Calculated properties

[r²SCAN+U] rhombohedral Fe-I boracite (Fe3B7O13I): ratio of bulk to shear moduli (K/G) = 1.69, speed of sound (longitudinal) = 8.04 km s⁻¹, transverse wave speed c_T = 4.62 km s⁻¹, average elastic wave velocity v_m = 5.14 km s⁻¹, Debye temperature = 719 K, glass limit of κ_lat = 2.1 W m⁻¹ K⁻¹